Computed values

- monoclinic As₂PdSb (space group C2/m): DFT-r2SCAN closest As–As contact distance 2.46 Å, distance between the nearest palladium and arsenic atoms 2.51 Å, distance between the nearest palladium and antimony atoms 2.80 Å
- orthorhombic In₃K (space group Cmcm): DFT-r2SCAN closest In–In contact distance 3.01 Å, distance between the nearest potassium and indium atoms 3.49 Å
- Ca3YAs3 (space group P213): DFT-r2SCAN distance between the nearest yttrium and arsenic atoms 2.86 Å, distance between the nearest calcium and arsenic atoms 2.93 Å
- monoclinic Hf₃Sc₂Si₄ (space group P2₁/c): DFT-r2SCAN closest Si–Si contact distance 2.47 Å, distance between the nearest hafnium and silicon atoms 2.64 Å, distance between the nearest scandium and silicon atoms 2.77 Å
- cubic Co₂GeS₄ (space group Fd3̄m): DFT-r2SCAN distance between the nearest cobalt and sulfur atoms 2.31 Å, distance between the nearest germanium and sulfur atoms 2.33 Å
- Y2Co2Ag (space group Cmmm): DFT-r2SCAN closest Co–Co contact distance 2.20 Å, distance between the nearest cobalt and silver atoms 2.82 Å, distance between the nearest yttrium and cobalt atoms 2.90 Å
- rhombohedral BaCr₂NiO₈ (space group R3̄): r2SCAN+U distance between the nearest chromium and oxygen atoms 1.64 Å, distance between the nearest nickel and oxygen atoms 2.04 Å, distance between the nearest barium and oxygen atoms 2.91 Å
- La4CoPt (space group C2/c): DFT-r2SCAN distance between the nearest lanthanum and cobalt atoms 2.58 Å, distance between the nearest lanthanum and platinum atoms 3.05 Å
- CrSiSe3 (space group R-3): r2SCAN+rVV10 closest Si–Si contact distance 2.23 Å, distance between the nearest silicon and selenium atoms 2.29 Å, distance between the nearest chromium and selenium atoms 2.58 Å
- orthorhombic Ba₇SeTe₅ (space group Cmcm): r2SCAN+rVV10 distance between the nearest barium and tellurium atoms 3.39 Å, distance between the nearest barium and selenium atoms 3.42 Å
- tetragonal ordered Cs₀.₅Rb₀.₅CaAs (space group P4mm): r2SCAN+rVV10 distance between the nearest calcium and arsenic atoms 2.95 Å, distance between the nearest cesium and arsenic atoms 3.58 Å, distance between the nearest rubidium and arsenic atoms 3.59 Å
- hexagonal Ga₂Pt₃ (space group P6₃/mmc): DFT-r2SCAN distance between the nearest platinum and gallium atoms 2.54 Å
- MgPt3O6 (space group Cmmm): DFT-r2SCAN distance between the nearest platinum and oxygen atoms 1.97 Å, distance between the nearest magnesium and oxygen atoms 2.17 Å
- trigonal BiNiSe (space group P3m1): r2SCAN+rVV10 distance between the nearest nickel and selenium atoms 2.38 Å, distance between the nearest bismuth and nickel atoms 2.64 Å
- Li8FeO6 (space group P-1): r2SCAN+U distance between the nearest lithium and oxygen atoms 1.85 Å, distance between the nearest iron and oxygen atoms 1.90 Å
- Ba2LaRh (space group P4/nmm): DFT-r2SCAN distance between the nearest barium and rhodium atoms 2.91 Å, distance between the nearest lanthanum and rhodium atoms 2.91 Å, closest Ba–Ba contact distance 4.19 Å
- Tl2O3 (space group Ia-3): DFT-r2SCAN distance between the nearest thallium and oxygen atoms 2.23 Å
- orthorhombic Rh₂ScSi (space group Cmcm): DFT-r2SCAN distance between the nearest rhodium and silicon atoms 2.43 Å, distance between the nearest scandium and rhodium atoms 2.79 Å
- tetragonal CoFeLaP₂ (space group I4̄m2): DFT-r2SCAN distance between the nearest cobalt and phosphorus atoms 2.19 Å, distance between the nearest iron and phosphorus atoms 2.19 Å, distance between the nearest lanthanum and phosphorus atoms 3.14 Å
- BaSr2RuO6 (space group P21/c): DFT-r2SCAN distance between the nearest ruthenium and oxygen atoms 1.92 Å, distance between the nearest strontium and oxygen atoms 2.46 Å, distance between the nearest barium and oxygen atoms 2.52 Å
- monoclinic CrGeSe₄ (space group C2/m): r2SCAN+rVV10 distance between the nearest chromium and selenium atoms 2.49 Å, distance between the nearest germanium and selenium atoms 2.54 Å
- monoclinic C₂O₂Rb (space group C2/m): DFT-r2SCAN distance between the nearest carbon and oxygen atoms 1.25 Å, distance between the nearest rubidium and oxygen atoms 2.85 Å
- LaY2GaN (space group P4/mmm): DFT-r2SCAN distance between the nearest yttrium and nitrogen atoms 2.39 Å, distance between the nearest lanthanum and nitrogen atoms 2.51 Å, distance between the nearest lanthanum and gallium atoms 3.38 Å
- orthorhombic Ag₄AlMg (space group Amm2): DFT-r2SCAN distance between the nearest silver and aluminum atoms 2.77 Å, distance between the nearest magnesium and silver atoms 2.84 Å